{"compound": "tetragonal Pd7SnP2", "space_group": "I4/mmm", "method": "DFT (r2SCAN)", "450 nm reflectance [%]": 46, "550 nm reflectance [%]": 55, "633 nm reflectance [%]": 58, "650 nm reflectance [%]": 59}
{"compound": "rhombohedral RaCo2(AsO4)2", "space_group": "R-3", "method": "r2SCAN+U", "principal EFG component V_zz at the Ra site [×10²¹ V/m²]": 26.1, "asymmetry parameter η of the Ra EFG tensor": 0.00, "principal EFG component V_zz at the Co site [×10²¹ V/m²]": 10.4, "asymmetry parameter η of the Co EFG tensor": 0.00, "magnitude of the Co quadrupole coupling constant [MHz]": 106, "highest nuclear quadrupole resonance frequency of cobalt [MHz]": 22.7}